Task: estimate the r2SCAN+rVV10 result for Ba₂Ca₂SbAsO in I4mm, tetragonal.
Answer: 5p orbital population per Ba atom (occupied states) 6.0, Ba 5p-band center vs. VBM (occupied states) -13.26 eV, 5s orbital population per Sb atom (occupied states) 1.8, Sb 5s-band center vs. VBM (occupied states) -8.08 eV, 5p orbital population per Sb atom (occupied states) 4.9 and Sb 5p-band center vs. VBM (occupied states) -1.21 eV

Q: What does r2SCAN meta-GGA give for ScCoPdGa in F-43m, cubic?
A: The 3d orbital population per Sc atom (occupied states) is 1.9, the occupied Sc 3d band centre relative to EF is -2.42 eV, the 3d orbital population per Co atom (occupied states) is 7.8, the occupied Co 3d band centre relative to EF is -2.06 eV, the 4d orbital population per Pd atom (occupied states) is 9.2 and the occupied Pd 4d band centre relative to EF is -3.87 eV.

Task: estimate the r2SCAN meta-GGA result for Sr₂Ag₃InAl₄ in P-4m2, tetragonal.
Answer: 3p orbital population per Al atom (occupied states) 2.5 and occupied Al 3p band centre relative to EF -2.40 eV

Q: What does r2SCAN+rVV10 give for Ba₄GeI₃ in P2/c, monoclinic?
A: The 5p orbital population per Ba atom (occupied states) is 6.0, the occupied Ba 5p band centre relative to EF is -14.77 eV, the 4s orbital population per Ge atom (occupied states) is 1.7, the occupied Ge 4s band centre relative to EF is -7.32 eV, the 4p orbital population per Ge atom (occupied states) is 4.4 and the occupied Ge 4p band centre relative to EF is -1.12 eV.

Q: What does r2SCAN meta-GGA give for Mg₈In₃Ga₂ in Cmmm, orthorhombic?
A: The 5s orbital population per In atom (occupied states) is 1.5, the occupied In 5s band centre relative to EF is -5.58 eV, the 5p orbital population per In atom (occupied states) is 3.1, the occupied In 5p band centre relative to EF is -2.60 eV, the 4s orbital population per Ga atom (occupied states) is 1.6 and the occupied Ga 4s band centre relative to EF is -6.53 eV.

Q: What does r2SCAN meta-GGA give for MnPd₄Al₃ in R-3m, rhombohedral?
A: The 3d orbital population per Mn atom (occupied states) is 5.4, the occupied Mn 3d band centre relative to EF is -3.46 eV, the 4d orbital population per Pd atom (occupied states) is 9.4, the occupied Pd 4d band centre relative to EF is -3.95 eV, the 3p orbital population per Al atom (occupied states) is 2.3 and the occupied Al 3p band centre relative to EF is -4.05 eV.

Q: What does r2SCAN+U give for Ni₃Fe₂V(PO₄)₆ in R3, rhombohedral?
A: The 3p orbital population per P atom (occupied states) is 1.0, the occupied P 3p band centre relative to EF is -5.62 eV, the 2p orbital population per O atom (occupied states) is 5.0 and the occupied O 2p band centre relative to EF is -3.57 eV.

Task: estimate the r2SCAN meta-GGA result for TaCoAs in Pnma, orthorhombic.
Answer: 4p orbital population per As atom (occupied states) 3.7 and occupied As 4p band centre relative to EF -5.89 eV

Task: estimate the r2SCAN meta-GGA result for Na₃BiV₂O₈ in P2₁/c, monoclinic.
Answer: 2p orbital population per O atom (occupied states) 4.9 and O 2p-band center vs. VBM (occupied states) -2.47 eV

Q: What does r2SCAN meta-GGA give for Sc₂Co₂Si₂C in C2/m, monoclinic?
A: The 3d orbital population per Sc atom (occupied states) is 1.9, the occupied Sc 3d band centre relative to EF is -2.59 eV, the 3d orbital population per Co atom (occupied states) is 7.9, the occupied Co 3d band centre relative to EF is -2.69 eV, the 3p orbital population per Si atom (occupied states) is 3.1 and the occupied Si 3p band centre relative to EF is -3.78 eV.

Task: estimate the r2SCAN+rVV10 result for BaAu₂AlSe₄ in I222, orthorhombic.
Answer: 5p orbital population per Ba atom (occupied states) 6.0, occupied Ba 5p band centre relative to EF -12.56 eV, 5d orbital population per Au atom (occupied states) 9.6, occupied Au 5d band centre relative to EF -3.65 eV, 3p orbital population per Al atom (occupied states) 1.7 and 4p orbital population per Se atom (occupied states) 4.8

Task: estimate the r2SCAN meta-GGA result for Y₂Sc₃Ir₂ in C2/m, monoclinic.
Answer: 4d orbital population per Y atom (occupied states) 2.0, occupied Y 4d band centre relative to EF -1.88 eV, 3d orbital population per Sc atom (occupied states) 1.8, occupied Sc 3d band centre relative to EF -1.98 eV, 5d orbital population per Ir atom (occupied states) 8.2 and occupied Ir 5d band centre relative to EF -2.95 eV

Task: estimate the r2SCAN meta-GGA result for SrPt₄ZnSb in R-3, rhombohedral.
Answer: 5p orbital population per Sb atom (occupied states) 3.3 and occupied Sb 5p band centre relative to EF -4.36 eV

Q: What does r2SCAN+rVV10 give for C14H15N5S2 in P-1?
A: The 3p orbital population per S atom (occupied states) is 4.1 and the S 3p-band center vs. VBM (occupied states) is -1.97 eV.

Task: estimate the r2SCAN meta-GGA result for Sc₂PtZn₂ in Cmmm, orthorhombic.
Answer: 3d orbital population per Sc atom (occupied states) 2.0, occupied Sc 3d band centre relative to EF -2.10 eV, 5d orbital population per Pt atom (occupied states) 9.1, occupied Pt 5d band centre relative to EF -3.57 eV, 3d orbital population per Zn atom (occupied states) 9.9 and occupied Zn 3d band centre relative to EF -7.48 eV

Task: estimate the r2SCAN meta-GGA result for TiV₆Ga in Amm2, orthorhombic.
Answer: 3d orbital population per Ti atom (occupied states) 3.0, occupied Ti 3d band centre relative to EF -1.55 eV, 3d orbital population per V atom (occupied states) 4.0, occupied V 3d band centre relative to EF -1.48 eV, 4s orbital population per Ga atom (occupied states) 1.2 and occupied Ga 4s band centre relative to EF -7.18 eV

Task: estimate the r2SCAN+rVV10 result for NaSrAg2Te4 in I4mm.
Answer: 4d orbital population per Ag atom (occupied states) 9.9, occupied Ag 4d band centre relative to EF -4.14 eV, 5s orbital population per Te atom (occupied states) 1.9, occupied Te 5s band centre relative to EF -11.09 eV, 5p orbital population per Te atom (occupied states) 4.7 and occupied Te 5p band centre relative to EF -2.61 eV

Q: What does r2SCAN meta-GGA give for NaBiWTeO₈ in I-4, tetragonal?
A: The 5s orbital population per Te atom (occupied states) is 0.7, the Te 5s-band center vs. VBM (occupied states) is -8.73 eV, the 5p orbital population per Te atom (occupied states) is 1.3, the Te 5p-band center vs. VBM (occupied states) is -4.73 eV, the 2p orbital population per O atom (occupied states) is 4.9 and the O 2p-band center vs. VBM (occupied states) is -2.26 eV.

Q: What does r2SCAN meta-GGA give for Mg₃CoPd₂Sn₃ in P-62m, hexagonal?
A: The 3d orbital population per Co atom (occupied states) is 8.1, the occupied Co 3d band centre relative to EF is -1.83 eV, the 4d orbital population per Pd atom (occupied states) is 9.5, the occupied Pd 4d band centre relative to EF is -3.31 eV, the 5s orbital population per Sn atom (occupied states) is 1.6 and the occupied Sn 5s band centre relative to EF is -7.69 eV.

Task: estimate the r2SCAN meta-GGA result for TiCoRuAl in F-43m.
Answer: 3p orbital population per Al atom (occupied states) 2.4 and Al 3p-band center vs. VBM (occupied states) -3.56 eV

Q: What does r2SCAN meta-GGA give for α-hafnium oxide phosphate?
A: The 5d orbital population per Hf atom (occupied states) is 1.7, the Hf 5d-band center vs. VBM (occupied states) is -3.70 eV, the 3p orbital population per P atom (occupied states) is 1.0, the P 3p-band center vs. VBM (occupied states) is -5.15 eV, the 2p orbital population per O atom (occupied states) is 5.0 and the O 2p-band center vs. VBM (occupied states) is -2.75 eV.

Q: What does r2SCAN meta-GGA give for Y3IrPd2In3 in P-62m?
A: The 5s orbital population per In atom (occupied states) is 1.1, the occupied In 5s band centre relative to EF is -5.93 eV, the 5p orbital population per In atom (occupied states) is 2.2 and the occupied In 5p band centre relative to EF is -2.62 eV.

Task: estimate the r2SCAN+rVV10 result for Tl₅GaCl₈ in F-43m, cubic.
Answer: 6s orbital population per Tl atom (occupied states) 1.9, Tl 6s-band center vs. VBM (occupied states) -3.06 eV, 6p orbital population per Tl atom (occupied states) 0.8, 4s orbital population per Ga atom (occupied states) 0.8, Ga 4s-band center vs. VBM (occupied states) -8.89 eV and 4p orbital population per Ga atom (occupied states) 1.5

Task: estimate the r2SCAN meta-GGA result for Rb₅KAu₆ in Immm, orthorhombic.
Answer: 4p orbital population per Rb atom (occupied states) 6.0, Rb 4p-band center vs. VBM (occupied states) -11.74 eV, 3p orbital population per K atom (occupied states) 6.0, K 3p-band center vs. VBM (occupied states) -14.45 eV, 5d orbital population per Au atom (occupied states) 9.9 and Au 5d-band center vs. VBM (occupied states) -2.92 eV